Calculated properties

compound; space group; system; method; remark; result; experiment
cubic Cu3Ge2Si3P6; I-43m, no. 217; -; DFT-r2SCAN; -; E_form -0.1 eV per atom; -
monoclinic SbAs3Se6; P21/m, no. 11; Sn-for-Sb substitution; DD-RSH-CAM; further charges may be stable; "E(+1/-1) - E_VBM 0.04 eV; E_CBM - E(+1/-1) 0.84 eV"; -
Mg incorporated on Ge or Si sites at the boundary between the Ge layer and the underlying Si(110); -; 1.59×10¹⁴ cm⁻²; DFT-r2SCAN; -; "impurity energy at the interface relative to the Si interior -0.99 eV; impurity energy at the interface relative to the Ge interior 0.08 eV; impurity energy in bulk germanium relative to bulk silicon -1.07 eV"; -
cubic Bi12SiO20; I23, no. 197; -; DFT-r2SCAN; -; "B/G ratio 2.04; speed of longitudinal sound waves 3.40 km s⁻¹; shear sound velocity 1.85 km s⁻¹; average elastic wave velocity vm 2.06 km s⁻¹; Debye temperature θD 245 K; minimum lattice thermal conductivity κ_min 0.63 W/m·K"; longitudinal speed of sound = 3.83 km/s (298 K)
ZrNb2Ru5B2; Cmmm; -; DFT-r2SCAN; -; "Vzz(Zr) 2.88 ×10²¹ V/m²; Zr quadrupolar asymmetry parameter ηQ 0.96; abs(CQ) for Zr 12.3 MHz; highest Zr NQR frequency 3.26 MHz"; -
tetragonal intermetallic ScMg2Ni; I4/mmm, no. 139; -; DFT-r2SCAN; -; "C11 102 GPa; C12 45.9 GPa; C13 53.5 GPa; C33 54.0 GPa; C44 48.4 GPa; C66 42.4 GPa"; -
cubic intermetallic CaPt4Bi12; Im-3, no. 204; -; r2SCAN+rVV10; -; "reflectivity (450 nm) 59 %; reflectivity (550 nm) 61 %; reflectivity (633 nm) 63 %; reflectivity (650 nm) 63 %"; -
Rb3Tl3PtO8; R-3m; -; DFT-r2SCAN; -; valence-band separation Ev1 − Ev2 0.00 eV; -
monoclinic bismuth cobalt manganese oxide (Bi2CoMnO6); C2/c, no. 15; -; r2SCAN+U; -; "number of 3d electrons per manganese atom in filled states 4.8; Mn 3d-band center vs. VBM (occupied states) -4.16 eV; number of 2p electrons per oxygen atom in filled states 5.0; O 2p-band center vs. VBM (occupied states) -3.01 eV"; -
monoclinic Rb6Si2O7; P21/c, no. 14; temperature: 300 K; DFT-r2SCAN; -; "b-axis κph within one 100 nm crystallite 0.66 W/m·K; c-axis lattice thermal conductivity of a single 100 nm grain 0.61 W/m·K"; -
triclinic C16H12F3NO4; P-1, no. 2; -; r2SCAN+rVV10; -; "number of 2p electrons per nitrogen atom in filled states 3.4; N 2p-band center vs. VBM (occupied states) -6.93 eV; number of 2p electrons per fluorine atom in filled states 5.1; F 2p-band center vs. VBM (occupied states) -6.20 eV"; -
BaCa2MgSe4; Cmcm; -; r2SCAN+rVV10; has imaginary modes; "lowest phonon frequency ω_min (imaginary shown as negative) -30 1/cm; frequency of the highest phonon mode 345 1/cm; highest LO phonon frequency at Γ 345 1/cm"; -
CaLaAl2Si2; P-3m1; -; PET-OMAD-S (machine-learned potential); -; "elastic constant C44 46.11 GPa; VRH Poisson's ratio 0.245; polycrystalline longitudinal sound velocity 5.572 km s⁻¹; vt (polycrystal) 3.239 km s⁻¹; Debye temperature from elastic constants 382.2 K"; -
orthorhombic intermetallic MgRuCuZn; Pmmm, no. 47; -; DFT-r2SCAN; -; "reflectivity (450 nm) 51 %; reflectivity (550 nm) 52 %; reflectivity (633 nm) 52 %; reflectivity (650 nm) 52 %"; -
orthorhombic BiY2TeO8; Cmmm, no. 65; -; DFT-r2SCAN; -; "volume-normalised absorption cross-section of a small spherical particle in water over 400–700 nm 6.2 μm²/μm³; volume-normalised absorption cross-section of a small spherical particle in water over 700–1350 nm 12 μm²/μm³"; -
trigonal Ca10P6O24Se; P-3, no. 147; conduction-band electrons; r2SCAN+SOC; -; "thermopower S with 1e+18 carriers/cm³ at 900 K -643 μV/K; thermopower S with 1e+19 carriers/cm³ at 900 K -445 μV/K; thermopower S with 1e+20 carriers/cm³ at 900 K -252 μV/K; thermopower S with 1e+21 carriers/cm³ at 900 K -76 μV/K"; -